Calculated properties

CrLiO2 (space group I41/amd, No. 141) was studied in r2SCAN+U, where its energy of antiparallel relative to parallel spins with identical cell and atomic positions equals -59.1 meV per magnetic atom, its change in ferromagnetic stabilization energy per 1% increase in volume equals 5.87 meV per magnetic atom, its relative volume difference between parallel and antiparallel spin alignments (parallel minus antiparallel) equals 1.69 %, its ratio of local moment magnitudes in the ferromagnetic state to those in the antiferromagnetic state equals 1.01, its percentage loss of antiferromagnetic stabilisation energy (vs FM) under 1% tensile volumetric strain equals 9.9 % and its energy of the ferromagnetic state relative to the antiferromagnetic state at the same geometry equals 59 meV per magnetic atom.
Within GGA-PBE, Fe5Ir3 (space group Im-3m, No. 229) is found to have an energy of antiparallel relative to parallel spins with identical cell and atomic positions of -13.7 meV per magnetic atom, a change in ferromagnetic stabilization energy per 1% increase in volume of 3.29 meV per magnetic atom, a relative volume difference between parallel and antiparallel spin alignments (parallel minus antiparallel) of 1.16 % and a ratio of local moment magnitudes in the ferromagnetic state to those in the antiferromagnetic state of 1.19.